First-principles data

Calculations on La2PtS (R-3m, rhombohedral) (fixed La2PtSe cell) with hybrid DFT (HSE06) yield a lowest zone-center optical phonon frequency (negative if imaginary) of 56.63 cm^-1.